Task: estimate the r²SCAN result for InAu5Mg6 [Immm].
Answer: volume of the unit cell (24 atoms) 435.8 Å³

Q: What does LDA give for HgBe3Te4 [P-43m]?
A: The volume of the unit cell (8 atoms) is 193.6 Å³.

Q: What does rVV10 give for TiZrVTe6 [Cm]?
A: The volume of the unit cell is 517.7 Å³ and the number of formula units Z is 2.

Task: estimate the r²SCAN result for Ni3Pt4WMo [Cm].
Answer: volume of the unit cell 246.2 Å³, number of atoms in the cell 18 and volume per atom 13.68 Å³